Calculated properties

ScPdAs (Pnma)
functional: PET-OMat-S (machine-learned potential)
VRH shear modulus G: 54.45 GPa
VRH-averaged elastic modulus E: 141.8 GPa
ω_max(Γ) of the simulation cell: 264.1 cm^-1
Poisson's ratio (Voigt–Reuss–Hill average): 0.302
vL (polycrystal): 5.151 km s⁻¹
isotropic aggregate VS: 2.744 km s⁻¹